First-principles data

formula  symmetry  functional  result
willemite-II Si3N4  -  vdW-DF-cx  conventional cell volume 273.0 Å³; number of formula units Z 4; volume per atom 9.752 Å³
orthorhombic intermetallic Zr3Au2Zn9  #71  DFT-r2SCAN  volume of the unit cell (Z = 2) 456.7 Å³
theta-Al2O3  -  DFT-r2SCAN  conventional cell volume 187.2 Å³; number of formula units Z 4
FeCu4Se4  I-42m  DFT-r2SCAN  volume of the conventional unit cell 345.3 Å³; number of formula units Z 2; volume per atom 19.18 Å³
tetragonal Cu2SrBaS2F2  #99  DFT-r2SCAN  unit-cell volume 142.9 Å³; number of formula units Z 1; volume per atom 17.86 Å³
Pt3Au  Pm-3m  EAM (force field)  volume of the unit cell (4 atoms) 62.02 Å³; volume per atom 15.51 Å³
full-Heusler SnCo2Fe  -  TM  volume of the conventional unit cell 208.3 Å³; number of formula units Z 4
A15 AuV3  -  DFT (LDA)  unit-cell volume 108.5 Å³; number of atoms in the cell 8; volume per atom 13.56 Å³
tetragonal intermetallic Mn2CuAu9  #123  DFT-r2SCAN  cell volume (12 atoms) 201.0 Å³; volume per atom 16.75 Å³
rhombohedral BaSrSe2O8  #148  DFT-r2SCAN  unit cell volume (hexagonal axes) 568.4 Å³; number of formula units Z 3; volume per atom 15.79 Å³
triclinic InScZnSSe3  #1  DFT-PBEsol  cell volume V (Z = 1) 181.4 Å³
Mn2RuO6  P42/mnm  DFT-r2SCAN  volume of the conventional unit cell (Z = 2) 174.2 Å³